Calculated properties

| compound | space group | functional | smallest first-neighbour distance of tantalum [Å] | longest Ta bond length in the first coordination shell [Å] |
|---|---|---|---|---|
| PtTa5 | C2/m, #12 | r2SCAN | 2.819 | 3.372 |